DFT results

We ran HSE06 with spin–orbit coupling on positive charge carriers (holes) in Sr₄RhTaO₈ (space group Cmmm, #65) and found that its Seebeck coefficient at 900 K (doping 1e+18 per cm³) is 787 μV/K, its Seebeck coefficient at 900 K (doping 1e+19 per cm³) is 589 μV/K, its Seebeck coefficient at 900 K (doping 1e+20 per cm³) is 391 μV/K and its Seebeck coefficient at 900 K (doping 1e+21 per cm³) is 193 μV/K.
When Ba5Bi5O13 (space group C2) is calculated with r2SCAN shifted to the HSE06 gap, the theoretical onset above band gap is 0.02 eV, the onset of direct absorption at 10 per μm is 2.63 eV, the direct absorption at 589 nm is 6.7 per μm and the efficiency of an ideal solar cell 0.5 μm thick by direct absorption is 30.0 %.
When LiCo(PO₄)F (space group P-1, #2) is calculated with r2SCAN+U, the electron mass (along [1−1−1]) is 2.1 m_e.
When a self-trapped hole in CaBi2HfO6 (space group R3) is calculated with DFT-r2SCAN, the trapping energy is 0.72 eV, the level above valence band is 1.55 eV and the distortion energy is 0.83 eV.
We ran DFT-r2SCAN on Pd2AuGa (space group P4/mmm) and found that its absorption of a small sphere in water (400 to 700 nm) is 26 μm²/μm³ and its absorption of a small sphere in water (700 to 1350 nm) is 4.4 μm²/μm³.
When YSn₃ (space group Cmcm, #63) (at 2 gigapascals) is calculated with PET-OMat-S (machine-learned potential), the volume is 26.2 Å³/atom.
We ran DFT-r2SCAN on BaAu₄Si₂ (space group Cmmm, #65) and found that its states at Fermi level with spin-orbit coupling is 0.37 per eV per atom.
We ran DFT-r2SCAN on MoB-type WB and found that its ratio of the second-greatest to the greatest of the three principal plasma energies is 1, its share of sunlight that a flat surface absorbs is 34 %, its transmittance of daylight through a film 200 nm thick is 0.00 %, its plasmonic quality −ε1/ε2 at 555 nm is 0.14, its reflectance at 555 nm is 62 % and its contrast of the reflectance between polarisations at 555 nm is 4 points.
We ran r2SCAN+rVV10 on K₂OsO₃ (space group Immm, #71) and found that its largest atomic moment is 0.64 μB, its magnetisation is 0.00 T and its lead of parallel spins over the best other order is -45 meV per magnetic atom.
We ran DFT-r2SCAN on BaMgF₆ (space group C2/m, #12) and found that its net moment is 0.25 μB/atom.
We ran r2SCAN+rVV10 on amorphous Sb23Se77 (remark: a learned potential made the glass; this method failed its lab check; its conductivities tend to be low) and found that its Allen-Feldman thermal conductivity (100 K) is 0.137 W/(m K), its Allen-Feldman thermal conductivity (150 K) is 0.144 W/(m K), its Allen-Feldman thermal conductivity (200 K) is 0.147 W/(m K), its Allen-Feldman thermal conductivity (250 K) is 0.148 W/(m K), its Allen-Feldman thermal conductivity (400 K) is 0.150 W/(m K) and its Allen-Feldman thermal conductivity (500 K) is 0.150 W/(m K).
When ZnVF₅ (space group C2/c, #15) is calculated with r2SCAN+U (remark: elastically unstable), the density is 4.02 g/cm³.
When Hf₄GaN₂ (space group Cmcm, #63) is calculated with DFT-r2SCAN, the mean interband ε2 from 800 to 2500 nm is 29.
We ran DFT-r2SCAN on the (0001) MgTiO₂ surface (space group P-6m2, #187) and found that its work function is 4.20 eV.
When SnZnSe₂ (space group P3m1, #156) (at 2 gigapascals) is calculated with evGW@r2SCAN, the theoretical band gap is 0.73 eV.
We ran DFT-r2SCAN on Y3Al4Si6 (space group P-3m1) and found that its states at the Fermi level is 0.30 per eV per atom.
When ZnCd₂Se₃ (space group P3m1, #156) (ε_[0001] = -2%, uniaxial) is calculated with Stillinger-Weber (force field), the lowest optical phonon at the zone centre (negative if imaginary) is 33.35 cm⁻¹.
We ran DFT-PBEsol on In₅Ga₂As₃P₄ (space group R3m, #160) and found that its lowest optical phonon at the zone centre (negative if imaginary) is 28.16 cm⁻¹, its mean lattice thermal conductivity at 300 K is 16.19 W/(m K), its lattice thermal conductivity across the c axis at 300 K is 17.82 W/(m K) and its mean lattice thermal conductivity at 300 K with a single isotope of each element is 16.27 W/(m K).
We ran r2SCAN+U on NiTi₄(PO₄)₆ (space group R-3, #148) and found that its field gradient Vzz (Ni) is 0.168 ×10²¹ V/m², its field gradient's asymmetry (Ni) is 0.00, its quadrupole coupling size (Ni) is 0.658 MHz, its highest NQR line (Ni) is 0.329 MHz, its field gradient Vzz (P) is -1.82 ×10²¹ V/m² and its field gradient's asymmetry (P) is 0.64.
When Zr₅Ir₃ (space group P6₃/mcm, #193) is calculated with DFT-r2SCAN, the resistivity times mean free path along worst axis is 29.9 ×10⁻¹⁶ Ω m².
We ran HSE06 with spin–orbit coupling on electrons in perovskite KMgF3 (space group Pm-3m) and found that its Seebeck coefficient at 900 K (doping 1e+18 per cm³) is -551 μV/K, its Seebeck coefficient at 900 K (doping 1e+19 per cm³) is -354 μV/K and its Seebeck coefficient at 900 K (doping 1e+20 per cm³) is -169 μV/K.
We ran DFT-r2SCAN on Ba₃Pd₃Sn (space group Cmcm, #63) and found that its field gradient Vzz (Sn) is -7.28 ×10²¹ V/m² and its field gradient's asymmetry (Sn) is 0.52.
We ran r2SCAN+U on CoGa₂TeO₈ (space group Cmmm, #65) and found that its hole mass (along a) is 1.6 m_e, its hole mass (along b) is 1.8 m_e and its hole mass (along c) is 1.9 m_e.
When Ba₂SrInO (space group P4/mmm, #123) is calculated with r2SCAN+rVV10, the electrons per atom (filled shells, Ba 5p) is 5.9, the band centre from the Fermi level (filled shells, Ba 5p) is -13.91 eV, the electrons per atom (filled shells, In 5s) is 1.6, the band centre from the Fermi level (filled shells, In 5s) is -4.83 eV, the electrons per atom (filled shells, In 5p) is 3.3 and the band centre from the Fermi level (filled shells, In 5p) is -0.72 eV.